{"formula": "Fe2Pd3Ag", "sg": "P4/mmm", "xc": "r2SCAN with spin–orbit coupling", "net spin magnetization [T]": 0.99}
{"formula": "YPd5As", "sg": "P4/mmm", "xc": "r2SCAN with the coupling to phonons", "Sommerfeld constant from r2SCAN with any spin-orbit coupling correction included [mJ/(mol K²)]": 5.75}